## Lu3NbO7 (P1)
r2SCAN meta-GGA results
net moment per formula unit: 0.00 μB

## Ga₂Ge₂O₇ (C2/c)
HSE06 hybrid DFT results
net moment per formula unit: 0.00 μB

## dicalcium silicate (Ca₂SiO₄) (P4/mmm)
r2SCAN meta-GGA results
net moment per formula unit: 0.00 μB

## lithium iron fluoride (LiFeF₄) (P2₁2₁2)
r²SCAN+U results
net moment per formula unit: 0.00 μB

## chalcopyrite AuInSe₂
r²SCAN+rVV10 results
net moment per formula unit: 0.00 μB

## barium calcium titanium oxide (BaCaTi₂O₆) (I4mm)
r2SCAN meta-GGA results
net moment per formula unit: 0.00 μB

## GeRe₂Si₂Ta₃ (Cmcm)
r2SCAN meta-GGA results
net moment per formula unit: 0.00 μB

## C₄H₁₀O₃Se₃ (P1)
r²SCAN+D4 results
net moment per formula unit: 0.00 μB

## ClH₂ISr₂ (P4mm)
r2SCAN meta-GGA results
net moment per formula unit: 0.00 μB

## Ag2SnTeSe2 (Cc)
r²SCAN+rVV10 results
net moment per formula unit: 0.00 μB

## chromium platinum boride (Cr₂Pt₆B) (Fm3̄m)
optB86b-vdW+SOC results
net moment per formula unit: 7.13 μB

## monoclinic nickel tungstate
r2SCAN meta-GGA results
remark: other calculations of this phase find no net moment
net moment per formula unit: 2.00 μB

## thallium calcium bromide (TlCaBr₃) (Cmcm)
r²SCAN+rVV10 results
net moment per formula unit: 0.00 μB

## Mg-Fe-Rh compound Mg₅FeRh₆ (Immm)
r2SCAN meta-GGA results
net moment per formula unit: 0.00 μB

## bixbyite-type vanadium sesquioxide
r2SCAN meta-GGA results
remark: the magnetic order is undecided
net moment per formula unit: 4.0 μB

## GdYO2F2 (C2/m)
BEEF-vdW results
remark: another spin order may be lower
net moment per formula unit: 7.00 μB